Hf2N4TaZr (space group P2/m)
functional: DFT-r2SCAN
mean Bader basin volume (Hf): 10.7 Å³
mean Bader basin volume (Zr): 11.3 Å³
mean Bader basin volume (Ta): 12.1 Å³
mean Bader basin volume (N): 11.7 Å³

rubidium lanthanum tungstate (RbLaW2O8) (space group C2/m)
functional: DFT-r2SCAN
hole Frohlich coupling: 6.50
mean longitudinal polar phonon: 55 meV

Ga2O6Sr3 (space group I4/mmm)
functional: r2SCAN with spin–orbit coupling
undoped Seebeck coefficient (a, 900 K): -532 μV/K
undoped Seebeck coefficient (c, 900 K): -1048 μV/K

Zr2FeAl3 (space group R-3m)
functional: DFT-r2SCAN
nearest neighbours (Fe–Al): 2.60 Å
nearest neighbours (Zr–Al): 3.03 Å

NiSb3(PO4)6 (space group R3)
functional: r2SCAN+U
site moments (Ni): 2.18 μB

ZnN2F2 (space group P-3m1)
functional: r2SCAN+rVV10
volume: 13.6 Å³/atom

In2GeS (space group I-42d), temperature: 600, carriers: holes, doping: 19
functional: strained cells' stresses (r2SCAN+rVV10)
longitudinal modulus, as AMSET was given it: 85 GPa

Cu5MnZn8 (space group C2)
functional: DFT-r2SCAN
nearest neighbours (Cu–Cu): 2.43 Å
nearest neighbours (Cu–Zn): 2.45 Å
nearest neighbours (Zn–Zn): 2.48 Å
nearest neighbours (Mn–Cu): 2.55 Å

C8H3F2NO (space group P2_12_12_1)
functional: r2SCAN+rVV10
quadrupole coupling size (N): 4.17 MHz
highest NQR line (N): 3.18 MHz

CaNb2O8Th (space group C2)
functional: DFT-r2SCAN
shear modulus: 53 GPa
Young's modulus: 139 GPa

Mg2CoRuGe2 (space group Ibam)
functional: DFT-r2SCAN
elastic constant (C44): 41.3 GPa
elastic constant (C55): 74.1 GPa
elastic constant (C66): 40.7 GPa

Au2BeF4 (space group I-42m)
functional: PBEsol+D3(BJ)
theoretical band gap: 0.00 eV

hafnium tin carbide MAX phase
functional: DFT-HSE06
theoretical band gap: 0.00 eV

CuPt3Y4 (space group Pm)
functional: DFT-r2SCAN
interband ε2 (3 eV): 12
interband ε2 (5 eV): 7.0

ClIPb2S (space group P3m1)
functional: r2SCAN+rVV10
distance to the next valence band: 0.90 eV

Pd3CuAg2 (space group Cmmm)
functional: DFT-r2SCAN
field gradient Vzz (Cu): -1.25 ×10²¹ V/m²
field gradient's asymmetry (Cu): 0.13
quadrupole coupling size (Cu): 6.66 MHz
highest NQR line (Cu): 3.34 MHz

amorphous Al0.8Si0.2O0.97N0.42 on top of 4H-SiC
functional: r2SCAN with hybrid band edges
remark: a learned potential made the glass; this method failed a lab check: barrier for electrons
electron barrier: 1.249 eV

ordered Hg0.25Zn0.75Se (space group Pmn2_1)
functional: r2SCAN+rVV10 and r2SCAN
elastic constant (C11): 96.3 GPa
elastic constant (C12): 51.0 GPa
elastic constant (C13): 40.5 GPa
elastic constant (C22): 96.4 GPa
elastic constant (C23): 40.3 GPa
elastic constant (C33): 119 GPa

F6MgO2V2 (space group C2)
functional: r2SCAN+U
volume: 12.7 Å³/atom

potassium metaplumbate (K2PbO3) (space group Cmc2_1)
functional: DFT-r2SCAN
remark: signs depend on the cell's orientation
piezoelectric strain coefficient (d15): 28.9 pC/N
piezoelectric strain coefficient (d24): -13.3 pC/N
piezoelectric strain coefficient (d31): 11.1 pC/N
piezoelectric strain coefficient (d32): -18.4 pC/N
piezoelectric strain coefficient (d33): 5.3 pC/N

Pd3Te8 (space group R-3)
functional: PBEsol+DMFT
largest lasting moment of a d shell in the paramagnet: 0.033 μB
largest instantaneous moment of a d shell: 0.792 μB
mass enhancement of the quasiparticles: 1.020

CuInSn (space group P21/m)
functional: DFT-r2SCAN
formation energy: 0.03 eV/atom

BiInO8V2 (space group P-3m1)
functional: DFT-r2SCAN
energy above hull: 87 meV/atom
cohesive energy: 5.17 eV/atom
density: 5.08 g/cm³
formation energy with spin-orbit coupling: -2.066 eV/atom

PtRuSn2Ta2 (space group I-42d)
functional: DFT-r2SCAN
remark: signs depend on the cell's orientation
piezoelectric stress coefficient (e14): 0.81 C/m²
piezoelectric stress coefficient (e36): 0.88 C/m²

Y2Ni3PdGa4 (space group P-4m2)
functional: DFT-r2SCAN
shear modulus: 38.0 GPa
Young's modulus: 103 GPa
Poisson ratio: 0.36
density: 7.46 g/cm³
hydrostatic bulk modulus: 122 GPa
universal anisotropy index: 0.81

CdMg2Se3 (space group Cc)
functional: DFT-r2SCAN
lattice thermal conductivity along a at 300 K by the Boltzmann equation in r2SCAN: 6.26 W/(m K)
lattice thermal conductivity along b at 300 K by the Boltzmann equation in r2SCAN: 5.53 W/(m K)
lattice thermal conductivity along c at 300 K by the Boltzmann equation in r2SCAN: 6.07 W/(m K)
free path beyond which half of the heat is carried at 300 K by the Boltzmann equation in r2SCAN: 135.2 nm
mean lattice thermal conductivity with one isotope of each element at 300 K by the Boltzmann equation in r2SCAN: 6.02 W/(m K)
share of the heat-carrying phonons' scattering that is by four-phonon collisions at 300 K by the Boltzmann equation in r2SCAN: 14.4 %

F4Na2Pb (space group Fd-3m)
functional: r2SCAN shifted to the HSE06 gap
onset of direct absorption at 10 per μm: 5.49 eV
direct absorption at 589 nm: 0.00 per μm
efficiency of an ideal solar cell 0.5 μm thick by direct absorption: 0.0 %

CeGa4NaS8 (space group Fddd)
functional: DFT-r2SCAN
energy above hull: 0.0 meV/atom
cohesive energy: 4.08 eV/atom
density: 3.67 g/cm³

ILi6NO5 (space group F-43m)
functional: WC
volume: 10.9 Å³/atom

LaSeF (space group P63/mmc)
functional: DFT-PBEsol
remark: without LO-TO splitting
highest zone-center phonon frequency: 307 cm-1

CaP2Sn2Sr (space group P4mm)
functional: r2SCAN+rVV10
electrons per atom (filled shells, Sn 5s): 1.5
band centre from the Fermi level (filled shells, Sn 5s): -7.39 eV
electrons per atom (filled shells, Sn 5p): 2.5
electrons per atom (filled shells, P 3p): 4.5
band centre from the Fermi level (filled shells, P 3p): -2.13 eV

Ca–Ti metallic glass (70 at.% Ca and 30 at.% Ti)
functional: DFT-r2SCAN
remark: a learned potential made the glass; the alloy has partly unmixed; this method failed its lab check
total thermal conductivity (100 K): 2.46 W/(m K)
total thermal conductivity (150 K): 3.52 W/(m K)
total thermal conductivity (200 K): 4.55 W/(m K)
total thermal conductivity (250 K): 5.56 W/(m K)
total thermal conductivity (400 K): 8.54 W/(m K)
total thermal conductivity (500 K): 10.5 W/(m K)